First-principles data

Task: estimate the r²SCAN result for Mn2S4Ti (C2/m, No. 12).
Answer: energy above hull (E_hull) 64 meV/atom, crystal binding energy relative to isolated atoms 4.50 eV atom⁻¹ and mass density 3.77 g/cc